Simulation summary

formula & symmetry & case & theory & result \\
\hline
AuGaO$_{2}$ & P6$_{3}$/mmc, hexagonal & - & PBEsol & lowest optical phonon at the zone centre (negative if imaginary) 48.33 cm⁻¹ \\
Lu$_{5}$Ga$_{3}$O & I4/mcm, tetragonal & - & r²SCAN & states at the Fermi level 0.13 per eV per atom \\
Lu$_{2}$Ti$_{2}$O$_{7}$ & C2/m, monoclinic & valence-band holes & r²SCAN + SOC & highest power factor over relaxation time (300 K) 9.0 ×10¹⁰ W/(m K² s); highest power factor over relaxation time (600 K) 14 ×10¹⁰ W/(m K² s); highest power factor over relaxation time (900 K) 14 ×10¹⁰ W/(m K² s) \\
InTeS & Cmcm, orthorhombic & - & r²SCAN+rVV10 & permittivity at 633 nm (ε1) 11; permittivity at 633 nm (ε2) 5.0 \\